Calculated properties

formula; symmetry; system; theory; result
Nb2RuB2; P4/mnc, tetragonal; (001) surface, terminated by half a plane of Nb, with Ru beneath; r2SCAN; workfunction 3.33 eV
AlB5N6; P3m1, trigonal; +0.75% biaxial strain in the (0001) plane; GFN1-xTB (tight binding); "ΔE vs. the undeformed cell 1.786 meV per atom; mean in-plane stress σ∥ (positive = tensile) 5.564 GPa"
terbium cobaltite; Pnma, orthorhombic; (100) surface, 5.5 Å film; PET-OMat-S (machine-learned potential); surface energy per unit area 1.10 J/m2
NaSn2SbBr8; P2/m, monoclinic; -; r²SCAN+rVV10; "n(Br 4p) per atom summed over filled states 5.4; bromine 4p band centre (filled states only, valence band top at zero) -2.79 eV"